DFT results

| compound | symmetry | system | method | remark | result |
|---|---|---|---|---|---|
| Pt2CoGe | Fmmm | - | r2SCAN | - | V_zz(Co) 1.05 ×10²¹ V/m²; magnitude of C_Q(Co) 10.7 MHz; position of the highest-frequency peak in the cobalt NQR spectrum 2.26 MHz; V_zz(Ge) -5.06 ×10²¹ V/m²; asymmetry parameter of the electric field gradient at Ge 0.64 |
| Cd2Sn4Se5Te | P3m1 | - | PET-OMAD-S (machine-learned potential) | without LO-TO splitting | ω_max(Γ) 175 1/cm |
| Na₄Ce₃MnS₈ | R3̄m | - | r2SCAN | - | average Bader volume per Na atom 9.5 Å3; average Bader volume per Ce atom 19.3 Å3; average Bader volume per Mn atom 12.9 Å3; average Bader volume per S atom 33.0 Å3 |
| chalcopyrite AgGaTe₂ | - | Pm(Ag), growth conditions giving the lowest defect formation energy | r²SCAN+rVV10 with HSE06 band edges | further charges may be stable | formation energy at the VBM for charge state +2 1.18 eV; formation energy at the VBM for charge state +1 1.90 eV; formation energy at the VBM for charge state 0 2.53 eV |
| Li₅Cr₆O₁₂ | C2/c | - | r²SCAN+U | the magnetic order is undecided | maximum local magnetic moment 2.38 μB; saturation magnetic polarisation J_s 0.00 T; absolute spin polarisation at the Fermi level 0.00 %; energy gain of the FM state over the most stable alternative spin configuration -27 meV per magnetic atom |
| EuY₁₇Ga₅SiO₃₆ | Cm | - | r2SCAN | the magnetic order is undecided | net magnetization 0.12 μ_B/atom |
| ScHfAs₂ | R3̄m | - | r2SCAN | metallic, and in good metals electrons carry most of the heat | bulk-to-shear modulus ratio 1.59; longitudinal sound velocity v_L 5.13 km/s; transverse acoustic velocity 3.00 km/s; average sound speed v_avg 3.33 km/s; Debye temperature 365 K; theoretical minimum κ_L 0.84 W/m-K |
| La3Ga5ZrO14 | P321 | - | r2SCAN | - | formation energy -2.88 eV per atom |